DFT results

| compound | space group | system | functional | remark | result |
|---|---|---|---|---|---|
| Sr2Tc2Si2C | C2/m | - | DFT (r2SCAN) | - | ħω_p (intraband, unscreened) 2.70 eV; lowest unscreened intraband plasma energy over electric-field directions 1.80 eV; ħω of the lowest plasmon 13.18 eV; fraction of incident sunlight absorbed by an opaque specimen 56 %; visible light transmittance of a 10 nm film 34 %; bandwidth of hyperbolic dispersion 0.00 eV |
| C1 Re2 Si2 Th2 | C2/m, no. 12 | - | r2SCAN + SOC | The undoped crystal's own electrons and holes change the coefficient by 10 μV/K or more up to 10²¹ per cm³ at 300 K, up to 10²¹ at 600 K and up to 10²¹ at 900 K, and the second set's often at heavier doping and lower temperature too. Those values, of which some even have their sign reversed, hang on the overlap, and on giving electrons and holes the same relaxation time. r2SCAN can close a real gap. HSE06 gives these bands no gap | thermoelectric power of the undoped crystal at room temperature with density-of-states scattering 16 μV K⁻¹; thermoelectric power of the undoped crystal at 600 K with density-of-states scattering 13 μV K⁻¹; thermoelectric power of the undoped crystal at 900 K with density-of-states scattering 10 μV K⁻¹ |
| Cu1 P2 Pd1 Sr2 | P6̄m2, no. 187 | - | DFT (r2SCAN) | - | formation energy -1.04 eV/atom |
| Ga1 P1 Te2 Y4 | P2/m, no. 10 | - | r2SCAN+rVV10 | - | resistivity × MFP, worst axis 63.7 ×10⁻¹⁶ Ω m² |
| As1 Br1 Ca4 Te2 | P2/m, no. 10 | - | r2SCAN+rVV10 | - | me* 0.41 mₑ |
| NdBi2O4Br | P4/mmm | - | DFT (r2SCAN) | - | me* 0.28 mₑ |
| lithium cadmium borate | P6̄, no. 174 | at 300 K | DFT (r2SCAN) | - | cutoff frequency for 50% of the phonon heat transport in 100 nm grains 66 cm⁻¹; cutoff frequency for 90% of the phonon heat transport in 100 nm grains 241 cm⁻¹ |
| Ba3 Co10 O17 | R3̄m, no. 166 | - | DFT (r2SCAN) | the magnetic order is undecided | magnetic moment 0.13 μB per atom |
| Cd1 O3 Pb1 | R3̄, no. 148 | - | DFT (r2SCAN) | - | formation energy relative to the convex hull 0.0 meV/atom; cohesive energy Ec 3.61 eV/atom; volumetric mass density 8.72 g cm⁻³; ΔHf (incl. SOC) -1.073 eV/atom |
| LaRhIn | P-62m | (10-10) surface, 6.5 Å film | hybrid DFT (HSE06) | - | calculated E_gap 0.00 eV |
| Co1 Ir1 La1 O6 | P312, no. 149 | - | hybrid DFT (HSE06) | - | largest absolute integrated magnetization in any Ir atomic sphere 1.18 Bohr magnetons; largest absolute integrated magnetization in any O atomic sphere 0.19 Bohr magnetons |
| Br4 Ga1 I1 Sn1 | C2/m, no. 12 | - | r2SCAN+rVV10 | - | formation energy -0.76 eV/atom |